Simulation summary

r²SCAN+U+rVV10 gives TiOI in Pmmn a principal component of the electric field gradient at the titanium site of -0.90 ×10²¹ V/m², an electric field gradient asymmetry η at the titanium nucleus of 0.30, an absolute value of eQV_zz/h at the titanium nucleus of 5.36 MHz, a frequency of the uppermost Ti NQR line of 1.14 MHz, a principal component of the electric field gradient at the oxygen site of -2.23 ×10²¹ V/m² and an electric field gradient asymmetry η at the oxygen nucleus of 0.71. r²SCAN gives the Pd-Pt-Bi compound Pd₄Pt₄Bi in I4/mmm a principal component of the electric field gradient at the palladium site of -2.75 ×10²¹ V/m², an absolute value of eQV_zz/h at the palladium nucleus of 43.9 MHz, a frequency of the uppermost Pd NQR line of 12.9 MHz, a principal component of the electric field gradient at the bismuth site of 1.67 ×10²¹ V/m² and an electric field gradient asymmetry η at the bismuth nucleus of 0.00. r²SCAN gives the yttrium iron arsenide YFe₄As₁₂ in Im-3 a principal component of the electric field gradient at the yttrium site of 0.00 ×10²¹ V/m², a principal component of the electric field gradient at the iron site of 3.74 ×10²¹ V/m², an electric field gradient asymmetry η at the iron nucleus of 0.00, a principal component of the electric field gradient at the arsenic site of -15.4 ×10²¹ V/m², an electric field gradient asymmetry η at the arsenic nucleus of 0.39 and an absolute value of eQV_zz/h at the arsenic nucleus of 116 MHz. r²SCAN predicts that SC16 GaAs has a principal component of the electric field gradient at the gallium site of -2.57 ×10²¹ V/m², an electric field gradient asymmetry η at the gallium nucleus of 0.00, an absolute value of eQV_zz/h at the gallium nucleus of 10.6 MHz, a frequency of the uppermost Ga NQR line of 5.31 MHz, a principal component of the electric field gradient at the arsenic site of -7.51 ×10²¹ V/m² and an electric field gradient asymmetry η at the arsenic nucleus of 0.00.